With r2SCAN, we obtain for RaPb2BrF5 (space group No. 129) a computed direct band gap of 3.87 eV and a computed band gap including spin-orbit coupling of 3.37 eV.

Calculations on KGaPu2Cl8 (space group No. 10) with r2SCAN+rVV10 yield a volume magnetization μ_0M of 0.36 T.

Calculations on Ti2Rh3Zn2 (space group No. 12) with r2SCAN yield a formation energy per atom of -0.7 eV per atom.

Calculations on V2(CN2)N2 (space group No. 36) with r2SCAN yield a maximum local moment m_max of 0.84 μ_B, a volume magnetization μ_0M of 0.20 T, an unsigned degree of spin polarisation at E_F of 99 % and an energy change from FM to the most stable non-FM ordering of 50 meV per magnetic atom.

With r2SCAN, we obtain for magnesium monosulfide (space group No. 160) (remark: signs depend on the cell's orientation) an electronic EO coefficient r33^el of -0.07 pm/V, an electronic EO coefficient r13^el of 0.19 pm/V, an electronic EO coefficient r51^el of 0.19 pm/V and an electronic EO coefficient r22^el of -0.12 pm/V.

With r2SCAN+rVV10, we obtain for CsEuTaS4 (space group P21/m) an absolute local spin moment on Eu including SOC of 6.76 μ_B and a net spin magnetisation including spin-orbit coupling of 6.98 μB per formula unit.

Calculations on InB4P4Sb (space group No. 44) with r2SCAN yield a crystallographic density D_x of 4.418 g/cm3, a mean distance to the closest neighbouring atom of 2.084 Å, an a-axis length of 3.439 Å, a b lattice parameter of 3.447 Å, a unit cell dimension c of 25.61 Å and a mean distance between the indium site and the 4 closest atoms of 2.476 Å.

With PBEsol, we obtain for Ga3AlAsBi3 (space group Pmm2) (on the lattice of Ga3AlPBi3) a computed band gap of 0.0 eV.

With r2SCAN, we obtain for NaSmS2 (space group No. 166) (remark: 4f levels left out) a dE_g/dP of -45.5 meV/GPa, a computed bandgap volume deformation potential α_V of 2.05 eV, a computed slope of the minimum direct gap vs. ln(V/V_0) of 1.89 eV and a bulk modulus B of 45.1 GPa.

Calculations on lead pyroantimonate (space group No. 227) with r2SCAN yield an average QTAIM atomic volume of Pb of 19.9 Å3, an average QTAIM atomic volume of Sb of 9.4 Å3 and an average QTAIM atomic volume of O of 13.6 Å3.

With PBEsol+DMFT, we obtain for CrFe4Rh (space group No. 216) a highest long-lived on-site d-electron moment in the paramagnetic (PM) phase of 1.387 μ_B, a largest instantaneous d-electron local moment of 2.624 μ_B and a ratio of the quasiparticle effective mass to the band mass of 2.817.

With r2SCAN + spin-orbit coupling, we obtain for hole-type charge carriers in Sr2MgBiSb (space group No. 36) (remark: The undoped crystal's own electrons and holes change the coefficient by 10 μV/K or more up to 10¹⁸ per cm³ at 900 K, and the second set's often at heavier doping and lower temperature too. Those values hang on the gap, and on giving electrons and holes the same relaxation time. r2SCAN usually makes a gap too narrow. HSE06 gives these bands a gap of 0.88 eV) a 600 K Seebeck coefficient when doped to 1e+18 carriers per cubic centimeter of 558 μV/K, a 600 K Seebeck coefficient when doped to 1e+19 carriers per cubic centimeter of 363 μV/K, a 600 K Seebeck coefficient when doped to 1e+20 carriers per cubic centimeter of 180 μV/K and a 600 K Seebeck coefficient when doped to 1e+21 carriers per cubic centimeter of 44 μV/K.

With r2SCAN, we obtain for Ca3Nb4O12F2 (space group No. 166) a mean net atomic charge of Ca from Bader analysis of 1.68 e, a mean net atomic charge of Nb from Bader analysis of 2.93 e, a mean net atomic charge of O from Bader analysis of -1.26 e and a mean net atomic charge of F from Bader analysis of -0.83 e.

Calculations on a-Zr14.9Mg8Ta7.6Si4.2O65.3 with r2SCAN+rVV10 (remark: a learned potential made the glass) yield a dens. of 5.556 g/cm3, an elastic modulus of 116.091 GPa, an avg. CN of cations of 5.751, an average bond length of 2.041 Å and a formation energy E_f of -3.296 eV per atom.

Calculations on a Sn vacancy in stannite Cu2HgSnS4 with r2SCAN with HSE06 band edges yield a double donor level (2+/+) above E_v of 0.29 eV and a double donor level (2+/+) below E_c of 0.40 eV.

With r2SCAN, we obtain for HfAgGa (space group No. 187) a free-carrier plasma frequency of 4.46 eV, a root mean square (RMS) electron velocity on the Fermi surface of 5.32 ×10⁵ m/s, a resistivity–mean free path product (ρλ) of 13.9 ×10⁻¹⁶ Ω m², a lowest Drude plasma frequency of 3.74 eV, an ω_p,max of 5.64 eV and a figure of merit ρλ along the optimal transport axis of 9.22 ×10⁻¹⁶ Ω m².

Calculations on Au2ZnSiTe4 (space group No. 82) with PET-OMat-S (machine-learned potential) (remark: without LO-TO splitting) yield a highest Γ-point phonon frequency of 309 cm^-1.

With r2SCAN, we obtain for Ti2CoIr2AuAl2 (space group No. 115) an Au 5d electron count per atom (filled states) of 9.5, a barycentre of the filled part of the Au 5d band referenced to the Fermi energy of -6.01 eV, an Al 3p electron count per atom (filled states) of 2.5 and a barycentre of the filled part of the Al 3p band referenced to the Fermi energy of -4.18 eV.

With HSE06 + spin-orbit coupling, we obtain for electrons as charge carriers in arsenic dioxide (space group No. 62) a 900 K Seebeck coefficient when doped to 1e+18 carriers per cubic centimeter of -720 μV/K, a 900 K Seebeck coefficient when doped to 1e+19 carriers per cubic centimeter of -521 μV/K, a 900 K Seebeck coefficient when doped to 1e+20 carriers per cubic centimeter of -325 μV/K and a 900 K Seebeck coefficient when doped to 1e+21 carriers per cubic centimeter of -144 μV/K.

Calculations on K2USnTe4 (space group P2/m) with r2SCAN+rVV10 yield a conduction-band effective mass along b of 2.8 m0 and an electron m* at 4° relative to [10−1] of 33 m0.

Calculations on Ba2Sr3InGa5 (space group No. 187) with r2SCAN yield an interband imaginary permittivity ε″ at 3 eV of 11 and an interband imaginary permittivity ε″ at 5 eV of 5.6.

Calculations on K2UBr5 (space group No. 62) with r2SCAN+U yield an electron density-of-states effective mass of 4.4 m0, a conduction band effective density of states N_c at room temperature of 2.3e+20 cm^-3, a spacing of the two lowest conduction bands in the spin channel of the CBM of 0.00 eV, a ΔE from CBM to opposite-spin CBM of 0.71 eV, a m_h* of 35 m0 and a hole DOS mass m_dh of 16 m0.

With r2SCAN, we obtain for Y2Ag2SeS3 (space group No. 8) an effective longitudinal optical phonon frequency of 34 meV.

Calculations on the (1 0 1) face of α-tellurium(IV) oxide (space group No. 92) (top layer Te, then O, from the bulk band edges) with HSE06 yield a surface ionization potential of 7.0 eV.